Computed values

NiTa3S6 (P6322, no. 182); r2SCAN; largest atomic moment: 1.19 μB; magnetisation: 0.00 T; size of the spin polarisation at Fermi level: 0.0 %; lead of parallel spins over the best other order: -14 meV per magnetic atom
KVMoO6 (Cc); PBEsol; density: 3.55 g/cm³